| Crystal | Space group | Theory | Remark | Result |
|---|---|---|---|---|
| Pd4LuLaBa2P4 | No. 12 | MACE-MPA-0 (machine-learned potential) | - | unit cell volume (Z = 2) 530.5 Å³ |
| CdBe3Se3Te | R3m | HSE | - | unit cell volume (hexagonal axes) 507.2 Å³; number of atoms in the cell 24; volume per atom 21.13 Å³ |
| CrB-type CaSi | - | GGA-PBEsol | - | unit cell volume 184.6 Å³; number of formula units Z 4 |
| KBr | Pm-3m | GGA-PBEsol | doubtful | unit cell volume (Z = 1) 60.73 Å³ |
| Hg2Li3SbO6 | No. 12 | r²SCAN | - | unit cell volume (Z = 2) 281.8 Å³ |
| C2H9N5Cl2 | P21/c | r²SCAN+rVV10 | - | unit cell volume (72 atoms) 688.3 Å³; volume per atom 9.560 Å³ |
| Na3Bi2 | C2/c | GGA-PBE | - | unit cell volume (Z = 4) 628.3 Å³; volume per atom 31.42 Å³ |
| Ho2O2Se | No. 164 | GGA-PBE | - | unit cell volume 86.10 Å³; number of atoms in the cell 5 |
| alpha-MnSO4 | - | vdW-DF2 | - | unit cell volume (24 atoms) 307.7 Å³ |
| CsRbN2H4 | No. 6 | r²SCAN+rVV10 | - | unit cell volume 127.3 Å³; number of formula units Z 1 |
| TlAuS2 | Pnnm | r²SCAN | - | unit cell volume 212.3 Å³; number of atoms in the cell 8 |
| YLuAsSb | No. 160 | GGA-PBEsol | - | unit cell volume (hexagonal axes, Z = 3) 302.7 Å³; volume per atom 25.22 Å³ |
| Sc2GeS | No. 194 | HISS | - | unit cell volume (Z = 2) 158.2 Å³ |
| GaP | - | rSCAN | - | unit cell volume 164.4 Å³; number of atoms in the cell 8 |
| PtPrF7 | No. 14 | r²SCAN | - | unit cell volume 553.0 Å³; number of formula units Z 4 |
| Te7S2 | No. 5 | r²SCAN+rVV10 | - | unit cell volume (18 atoms) 570.6 Å³; volume per atom 31.70 Å³ |
| Si3C | No. 31 | Tersoff (force field) | - | unit cell volume 114.5 Å³; number of formula units Z 2 |
| ThBi25Pb2AsSe27 | No. 8 | r²SCAN+rVV10 | - | unit cell volume (Z = 2) 3363 Å³ |
| Ag3Co2Sc3 | No. 189 | r²SCAN | - | unit cell volume 136.1 Å³; number of formula units Z 1 |
| Li12Te5I2 | R-3m | r²SCAN+rVV10 | - | unit cell volume (hexagonal axes) 1404 Å³; number of atoms in the cell 57 |
| Zn3Pt2Ba | No. 191 | r²SCAN | - | unit cell volume 117.4 Å³; number of atoms in the cell 6 |
| Cu2SnSb | No. 187 | r²SCAN | - | unit cell volume (Z = 1) 75.97 Å³ |
| Ru5ZrSi4 | No. 123 | SOGGA | - | unit cell volume 131.0 Å³; number of formula units Z 1; volume per atom 13.10 Å³ |
| B20 RuGe | P213 | HSE12s | - | unit cell volume 111.4 Å³; number of atoms in the cell 8 |